Simulation summary

- tetragonal CuGaO$_{2}$ (I$\bar{4}$2d, tetragonal): PET-OMat-S (machine-learned potential) volume of the unit cell (Z = 4) 195.2 Å³, volume per atom 12.20 Å³
- cubic SnC$_{7}$ (P$\bar{4}$3m, cubic): DFT (r2SCAN) volume of the unit cell 64.68 Å³, number of formula units Z 1, volume per atom 8.085 Å³
- As2S2Te (R3m): r2SCAN+D3(BJ) volume of the unit cell (hexagonal axes) 338.1 Å³, number of formula units Z 3
- triclinic CrZr$_{15}$O$_{32}$ (P1, triclinic): r2SCAN0 volume of the unit cell 525.6 Å³, number of atoms in the cell 48
- CuCrF6 (P-1): r2SCAN+U volume of the unit cell 93.52 Å³, number of formula units Z 1
- triclinic Ag$_{5}$TiS$_{4}$ (P$\bar{1}$, triclinic): r2SCAN+rVV10 volume of the unit cell 367.6 Å³, number of atoms in the cell 20, volume per atom 18.38 Å³
- cubic Tb$_{4}$Sb$_{3}$Te (Pm$\bar{3}$m, cubic): r2SCAN+rVV10 volume of the unit cell 235.0 Å³, number of formula units Z 1, volume per atom 29.37 Å³
- rhombohedral BaSnTe$_{2}$ (R$\bar{3}$m, rhombohedral): DFT (PBEsol) volume of the unit cell (hexagonal axes) 438.8 Å³, number of formula units Z 3
- hexagonal LaGaBi$_{2}$ (P6/mmm, hexagonal): MACE-MPA-0 (machine-learned potential) volume of the unit cell (Z = 6) 728.4 Å³
- TiSn2SiO8 (P-1): LDA+U volume of the unit cell 125.4 Å³, number of formula units Z 1
- cubic HgIn$_{2}$O$_{4}$ (Fd$\bar{3}$m, cubic): DFT (PBEsol) volume of the unit cell 794.2 Å³, number of atoms in the cell 56
- tetragonal Na$_{3}$AuBr$_{4}$ (I4/mmm, tetragonal): PET-OMat-S (machine-learned potential) volume of the unit cell (16 atoms) 425.0 Å³
- cubic TiRu$_{3}$C (Pm$\bar{3}$m, cubic): DFT (r2SCAN) volume of the unit cell (5 atoms) 64.20 Å³, volume per atom 12.84 Å³
- tetragonal TlBi (I4/m, tetragonal): PET-OMAD-S (machine-learned potential) volume of the unit cell (16 atoms) 496.6 Å³, volume per atom 31.04 Å³
- SrSiF6 (Fm-3m): DFT-LDA volume of the unit cell 525.4 Å³, number of atoms in the cell 32
- WPtGe (P4/nmm): DFT (r2SCAN) volume of the unit cell 97.45 Å³, number of formula units Z 2
- tetragonal TiPt$_{7}$ (I4/mmm, tetragonal): DFT (r2SCAN) volume of the unit cell 243.6 Å³, number of atoms in the cell 16
- cubic IrPtGe (F$\bar{4}$3m, cubic): SCAN volume of the unit cell 185.8 Å³, number of atoms in the cell 12
- tetragonal BaCuHfO$_{4}$ (I4mm, tetragonal): MACE-MPA-0 (machine-learned potential) volume of the unit cell 193.8 Å³, number of formula units Z 2
- B2 TiRu: PET-OMat-S (machine-learned potential) volume of the unit cell (Z = 1) 29.24 Å³, volume per atom 14.62 Å³
- triclinic CdZnSi$_{2}$Sb$_{3}$P (P1, triclinic): hybrid DFT (HSE06) volume of the unit cell (8 atoms) 211.5 Å³
- rhombohedral CdPbSTe (R3m, rhombohedral): TPSS volume of the unit cell (hexagonal axes) 434.2 Å³, number of formula units Z 3
- monoclinic GdBiSO$_{2}$ (Cm, monoclinic): SevenNet-l3i5 (machine-learned potential) volume of the unit cell 411.8 Å³, number of formula units Z 4
- cubic LaZn (Pm$\bar{3}$m, cubic): DFT (PBEsol) volume of the unit cell (Z = 1) 50.22 Å³